DFT results

r2SCAN+rVV10 run on platinum manganese (110) [P4/mmm] on top of Sr2PdO3(001) [Immm] finished: minimum distance across the interface d_min = 2.00 Å, interface dipole (ID) = 2.31 eV
r2SCAN+U run on tetragonal copper manganese tungsten oxide CuMnWO6 (P42nm, no. 102) finished: hull distance = 56 meV/atom, mass per unit volume = 7.15 g/cm3
r2SCAN+rVV10 run on orthorhombic thallium indium tin chloride Tl2InSn2Cl7 (Imm2, no. 44) finished: E_form = -1.10 eV/atom
r2SCAN+rVV10 run on trigonal strontium bismuth selenide Sr2Bi2Se5 (P-3m1, no. 164), at 300 kelvin finished: median speed of heat-carrying phonons along the lowest-κ direction = 0.87 km/s, τ_median of heat carriers along the axis of smallest κ = 43 ps
r2SCAN meta-GGA run on La4Cu2Au5 (P2/m) finished: calculated band gap with SOC = 0.00 eV
perturbation theory (r2SCAN) run on GaGe2SbTe6 (R3), temperature: 600, bands: hse06, carriers: holes, doping: 19 finished: ε∞ (AMSET input) = 17.5
r2SCAN meta-GGA run on BaAgGa2Sn (Imm2) finished: real part of the relative permittivity at 633 nm = -1.8, imaginary permittivity ε″ at 633 nm = 16
r2SCAN+rVV10 with HSE06 band edges run on K3OI(100) [Pm-3m] with a gold(111) [Fm-3m] overlayer (remark: this method failed a lab check: a barrier's change between two metals on one substrate) finished: ΦBn = 1.18 eV, ΦBp = 1.18 eV
r2SCAN+rVV10 run on tilasite (CaMg(AsO4)F) finished: calculated VBM–CBM gap = 5.12 eV
r2SCAN meta-GGA run on monoclinic lithium aluminum sulfide Li5AlS4 (P21/m, no. 11) finished: highest lattice vibrational frequency = 518 cm⁻¹, highest zone-centre LO frequency = 518 cm⁻¹, DOS-weighted average phonon frequency ωav = 272 cm⁻¹, θD (from mean phonon frequency) = 521 K, width of the widest forbidden frequency range between phonon bands = 0 cm⁻¹, zero-point vibrational energy (ZPVE) = 50.6 meV/atom
DFT (PBEsol) run on cubic lanthanum silver sulfide La5AgS8 (F-43m, no. 216) finished: C44 = 14.94 GPa, ν_VRH = 0.395, polycrystalline longitudinal sound velocity = 3.997 km/s, transverse sound velocity vt of the polycrystalline aggregate = 1.663 km/s, Debye temperature from elastic wave velocities = 182.2 K
HSE06 hybrid DFT run on monoclinic barium calcium protactinium oxide Ba2CaPaO6 (P21/c, no. 14) finished: magnitude of the largest O magnetic moment within atomic spheres = 0.17 Bohr magnetons